Simulation summary

According to DFT (r2SCAN), trigonal Se2VZr (space group P-3m1, trigonal) has a volume of the conventional unit cell of 76.76 Å³, a number of formula units Z of 1 and a volume per atom of 19.19 Å³. At the DFT (r2SCAN) level, rhombohedral Ba3O6Se (space group R-3, rhombohedral) shows a volume of the conventional unit cell (hexagonal axes, Z = 3) of 475.0 Å³. At the r2SCAN+SOC level, hexagonal B2BaCu3 (space group P6/mmm, hexagonal) shows a volume of the conventional unit cell (Z = 1) of 80.54 Å³ and a volume per atom of 13.42 Å³. At the DFT (PBEsol) level, monoclinic O2Sc (space group C2/m, monoclinic) shows a volume of the conventional unit cell (12 atoms) of 124.6 Å³. At the SevenNet-0 (machine-learned potential) level, Li2CaMgP2O8 (space group P-3) shows a volume of the conventional unit cell (Z = 1) of 150.4 Å³. At the LAK level, rock-salt SnSe (space group Fm-3m) shows a volume of the conventional unit cell (Z = 4) of 234.9 Å³. At the DFT (r2SCAN) level, ilmenite-type LiNbO3 (space group R-3, rhombohedral) shows a volume of the conventional unit cell (hexagonal axes) of 332.3 Å³ and a number of formula units Z of 6. According to DFT (r2SCAN), AlCNb2 MAX phase has a volume of the conventional unit cell of 116.3 Å³ and a number of atoms in the cell of 8. According to r2SCAN+rVV10, cubic BaCuP (space group P2_13, cubic) has a volume of the conventional unit cell (Z = 4) of 271.8 Å³. According to revPBE0, tetragonal KNaS (space group P4/nmm, tetragonal) has a volume of the conventional unit cell (6 atoms) of 175.0 Å³ and a volume per atom of 29.16 Å³. According to r2SCAN+D4, CdCl2-type Cl2Fe has a volume of the conventional unit cell (hexagonal axes, 9 atoms) of 192.6 Å³. According to optB86b-vdW, tetragonal C2MoTa (space group P4/mmm, tetragonal) has a volume of the conventional unit cell of 42.99 Å³, a number of formula units Z of 1 and a volume per atom of 10.75 Å³. According to r2SCAN+U+rVV10, trigonal CoCsNi2O6 (space group P-31m, trigonal) has a volume of the conventional unit cell (10 atoms) of 140.4 Å³. At the PET-OMat-S (machine-learned potential) level, NaC2N3 (space group Pnma) shows a volume of the conventional unit cell of 356.1 Å³ and a number of formula units Z of 4. At the DFT (r2SCAN) level, LiTb4Ni (space group Cmc21) shows a volume of the conventional unit cell of 627.8 Å³ and a number of atoms in the cell of 24. At the DFT (r2SCAN) level, trigonal O6PrRuTc (space group P312, trigonal) shows a volume of the conventional unit cell of 120.1 Å³ and a number of atoms in the cell of 9. At the r2SCAN+rVV10 level, rhombohedral Pb2S3Tl2 (space group R-3m, rhombohedral) shows a volume of the conventional unit cell (hexagonal axes, 21 atoms) of 581.9 Å³. According to PET-OMat-S (machine-learned potential), orthorhombic BaO2S2SrZn2 (space group Amm2, orthorhombic) has a volume of the conventional unit cell (16 atoms) of 306.8 Å³. At the DFT (PBEsol) level, LiPt3B (space group P-62m) shows a volume of the conventional unit cell (Z = 3) of 203.8 Å³ and a volume per atom of 13.59 Å³. According to r2SCAN+D3(BJ)-ATM, Rh2AgGa2 (space group P4/mbm) has a volume of the conventional unit cell (Z = 2) of 146.4 Å³. According to DFT (r2SCAN), hexagonal Al3CeNi2 (space group P6/mmm, hexagonal) has a volume of the conventional unit cell of 96.42 Å³ and a number of formula units Z of 1. According to DFT (r2SCAN), orthorhombic BiNb2SbZr2 (space group Cmcm, orthorhombic) has a volume of the conventional unit cell (24 atoms) of 523.6 Å³ and a volume per atom of 21.82 Å³. According to rVV10, monoclinic SSeSn (space group P2_1/m, monoclinic) has a volume of the conventional unit cell (6 atoms) of 152.2 Å³. According to DFT (PBE), trigonal AlN3ScY (space group P3m1, trigonal) has a volume of the conventional unit cell of 69.22 Å³ and a number of formula units Z of 1. At the DFT (r2SCAN) level, Rb2Al2SeS3 (space group P1) shows a volume of the conventional unit cell of 235.6 Å³ and a number of atoms in the cell of 8. According to MACE-MPA-0 (machine-learned potential), trirutile Cr2O6W (remark: not the ground state) has a volume of the conventional unit cell (Z = 2) of 197.2 Å³ and a volume per atom of 10.96 Å³. At the PET-OMAD-S (machine-learned potential) level, triclinic PS2SeTeTl (space group P1, triclinic) shows a volume of the conventional unit cell of 166.7 Å³ and a number of atoms in the cell of 6. At the DFT (r2SCAN) level, monoclinic Cs5Fe2P4 (space group C2, monoclinic) shows a volume of the conventional unit cell (22 atoms) of 765.4 Å³. At the MACE-MPA-0 (machine-learned potential) level, rhombohedral CoNiSi4 (space group R-3m, rhombohedral) shows a volume of the conventional unit cell (hexagonal axes, 36 atoms) of 474.6 Å³ and a volume per atom of 13.18 Å³. At the r2SCAN+rVV10 level, monoclinic As4La3 (space group P2/c, monoclinic) shows a volume of the conventional unit cell (Z = 8) of 1579 Å³. According to r2SCAN+D3(BJ), monoclinic Nb3S11SeTa (space group Pm, monoclinic) has a volume of the conventional unit cell of 301.9 Å³ and a number of formula units Z of 1. At the PBE+D3(BJ) level, MgCd2SnO4 (space group Amm2) shows a volume of the conventional unit cell of 238.5 Å³ and a number of atoms in the cell of 16.